## tungsten diselenide (WSe2) (space group R3m, rhombohedral)
r2SCAN+D4 results
ρ_calc: 8.69 g/cm3
signed distance to the hull of all other phases (positive above): 13 meV atom⁻¹
lab value: WSe2 (hexagonal, P63/mmc): density = 9 g/cm³